{"compound": "monoclinic TaTiCa2O6", "space_group": "P2_1/m", "method": "r2SCAN+U", "cell volume [Å³]": 238.4, "number of atoms in the cell": 20, "volume per atom [Å³]": 11.92}
{"compound": "LiZrCu4", "space_group": "F-43m", "method": "DFT-r2SCAN", "cell volume [Å³]": 330.7, "number of atoms in the cell": 24}
{"compound": "In3GaSe3S", "space_group": "Cm", "method": "r2SCAN+D3(BJ)", "cell volume [Å³]": 440.4, "number of formula units Z": 2}
{"compound": "rhombohedral Al6SbAs5", "space_group": "R3", "method": "GFN1-xTB (tight binding)", "cell volume (hexagonal axes, 36 atoms) [Å³]": 799.7}
{"compound": "monoclinic VZr4HfN6", "space_group": "Pm", "method": "DFT-PBEsol", "cell volume (12 atoms) [Å³]": 134.8, "volume per atom [Å³]": 11.24}
{"compound": "trigonal PbSi", "space_group": "P3m1", "method": "DFT-PBEsol", "cell volume [Å³]": 149.1, "number of atoms in the cell": 6, "volume per atom [Å³]": 24.85}
{"compound": "orthorhombic Al4RhCa", "space_group": "Pmma", "method": "DFT-r2SCAN", "cell volume (12 atoms) [Å³]": 221.0}
{"compound": "MgY3N", "space_group": "Pmmm", "method": "optPBE-vdW", "cell volume (5 atoms) [Å³]": 118.4, "volume per atom [Å³]": 23.68}
{"compound": "tetragonal Rh3CsO6", "space_group": "P4_1", "method": "DFT-r2SCAN", "cell volume (Z = 4) [Å³]": 606.4}
{"compound": "hexagonal V2HfN3", "space_group": "P-6m2", "method": "DFT-r2SCAN", "cell volume (Z = 2) [Å³]": 114.4}
{"compound": "orthorhombic TiNaKRbOF5", "space_group": "Imm2", "method": "DFT-PBEsol", "cell volume [Å³]": 296.4, "number of formula units Z": 2}
{"compound": "rhombohedral MgTiF6 (magnesium hexafluorotitanate)", "space_group": "R-3", "method": "DFT-r2SCAN", "cell volume (hexagonal axes, Z = 3) [Å³]": 315.6}
{"compound": "tetragonal Bi2OSeCl2", "space_group": "P-4m2", "method": "SevenNet-l3i5 (machine-learned potential)", "cell volume [Å³]": 141.4, "number of formula units Z": 1}
{"compound": "rhombohedral FeCo", "space_group": "R-3m", "method": "DFT-PBE", "cell volume (hexagonal axes, 6 atoms) [Å³]": 68.36}
{"compound": "orthorhombic WMnO3Cl2", "space_group": "Cmcm", "method": "r2SCAN+U", "cell volume [Å³]": 506.2, "number of formula units Z": 4}
{"compound": "tetragonal ErPS4", "space_group": "I4_1/amd", "method": "SevenNet-l3i5 (machine-learned potential)", "cell volume [Å³]": 579.5, "number of atoms in the cell": 24}